Simulation summary

* In2VF6 in No. 14: r2SCAN+U Vzz at the In nucleus -11.1 ×10²¹ V/m², η of the EFG at In 0.44, magnitude of e²qQ/h at the In site 207 MHz, highest NQR transition frequency for In 34.0 MHz, Vzz at the V nucleus -7.93 ×10²¹ V/m², η of the EFG at V 0.10